Computed values

* monolayer calcium iodide stacked on monolayer platinum ditelluride: r2SCAN+rVV10 with HSE06 band edges electron barrier from the lower sheet into the upper 1.44 eV
* monolayer HfSSe stacked on monolayer In2Se3-tet: r2SCAN+rVV10 with HSE06 band edges electron barrier from the lower sheet into the upper -0.761 eV
* monolayer Mo₀.₅W₀.₅Se₂ stacked on monolayer hafnium disulfide: r2SCAN+rVV10 with HSE06 band edges electron barrier from the lower sheet into the upper 1.168 eV
* monolayer PtTeS stacked on monolayer HfSSe: r2SCAN+rVV10 with HSE06 band edges electron barrier from the lower sheet into the upper -0.426 eV